crystal & theory & remark & result \\
\hline
Pt$_{2}$Si(101) (I4/mmm)/WC(10-10) (P-6m2) junction & r2SCAN+rVV10 & - & work of separation per unit area 3.24 J m⁻²; shortest interatomic distance across the interface 2.07 Å; work function of Pt$_{2}$Si minus that of WC -0.497 eV \\
Fm-3m LaBi(100) on P-4m2 Ga2AsP(100) [zincblende (110)] & r2SCAN+rVV10 & this method failed a lab check: work of separation & work of separation per unit area 0.72 J m⁻² \\
P-4m2 AlInP2(100) [zincblende (110)] on P-4m2 InGaP2(100) [zincblende (110)] & r2SCAN+rVV10 & - & work of separation per unit area 2.09 J m⁻²; shortest interatomic distance across the interface 2.36 Å; interface dipole Δ -0.116 eV \\
Cu3Au(111) on Li2CO3(001) (zabuyelite structure) & r2SCAN+rVV10 & this method failed a lab check: a work of adhesion's change between two substrates & interface separation energy 0.42 J m⁻²; effective work of adhesion min(W$_{sep}$, 2γ_metal) 0.42 J m⁻²; contact angle (CA) 138 deg \\
VRh$_{3}$(100) (Pm-3m)/LiTl(100) (Pm-3m) junction & r2SCAN+rVV10 & - & work of separation per unit area 2.75 J m⁻²; shortest interatomic distance across the interface 2.54 Å; work function of VRh$_{3}$ minus that of LiTl 1.79 eV \\
Cu$_{3}$Sn(001) (Pmmn)/SnSe$_{2}$(0001) (P-3m1) junction & r2SCAN+rVV10 & this method failed a lab check: work of separation & work of separation per unit area 0.49 J m⁻² \\
AgGaSe$_{2}$(101) (I-42d)/GeTe(110) (Fm-3m) junction & r2SCAN+rVV10 & - & work of separation per unit area 0.39 J m⁻²; shortest interatomic distance across the interface 2.58 Å; interface dipole Δ 0.17 eV \\
Mo$_{2}$GaC(0001) (P6$_{3}$/mmc)/Ru(0001) (P6$_{3}$/mmc) junction, coincidence cell 2 & r2SCAN+rVV10 & - & work of separation per unit area 5.61 J m⁻²; shortest interatomic distance across the interface 2.47 Å; work function of Mo$_{2}$GaC minus that of Ru -0.411 eV \\